{"formula": "tetragonal Ca2TiPt3Ge4", "sg": "P-4m2, tetragonal", "xc": "r²SCAN", "resistivity times mean free path along worst axis [×10⁻¹⁶ Ω m²]": 60.8}
{"formula": "Sr3FeMoO7", "sg": "I4mm", "xc": "HSE06", "calculated least direct gap [eV]": 1.37}
{"formula": "SrCaZnP2", "sg": "Cmc21", "case": "electrons", "xc": "r²SCAN+SOC", "remark": "The undoped crystal's own electrons and holes change the coefficient by 10 μV/K or more up to 10¹⁸ per cm³ at 600 K and up to 10¹⁹ at 900 K, and the second set's often at heavier doping and lower temperature too. Those values hang on the gap, and on giving electrons and holes the same relaxation time. r2SCAN usually makes a gap too narrow. HSE06 gives these bands a gap of 0.99 eV", "Seebeck coefficient at 600 K (doping 1e+18 per cm³) [μV/K]": -523, "Seebeck coefficient at 600 K (doping 1e+19 per cm³) [μV/K]": -370, "Seebeck coefficient at 600 K (doping 1e+20 per cm³) [μV/K]": -174, "Seebeck coefficient at 600 K (doping 1e+21 per cm³) [μV/K]": -32}
{"formula": "monoclinic Ag2InGaTe2Se2", "sg": "C2, monoclinic", "xc": "r²SCAN+SOC", "remark": "The undoped crystal's own electrons and holes change the coefficient by 10 μV/K or more up to 10¹⁸ per cm³ at 600 K and up to 10¹⁹ at 900 K, and the second set's often at heavier doping and lower temperature too. Those values, of which some even have their sign reversed, hang on the gap, and on giving electrons and holes the same relaxation time. r2SCAN usually makes a gap too narrow. HSE06 gives these bands a gap of 0.99 eV", "undoped Seebeck coefficient with scattering by density of states (300 K) [μV/K]": -907, "undoped Seebeck coefficient with scattering by density of states (600 K) [μV/K]": -447, "undoped Seebeck coefficient with scattering by density of states (900 K) [μV/K]": -287}